Compound  Symmetry  Method  Result
TaVO5  P4/n  PBEsol  cell volume 183.8 Å³; number of formula units Z 2; volume per atom 13.13 Å³
Cu2CdSnS2Se2  C2  PBEsol  cell volume 356.5 Å³; number of atoms in the cell 16
SnGeSi14  P-42m  PET-OMAD-S (machine-learned potential)  unit-cell volume 334.8 Å³; number of atoms in the cell 16
AgAu2Sn4  C2/m  r2SCAN  unit cell volume (Z = 2) 338.9 Å³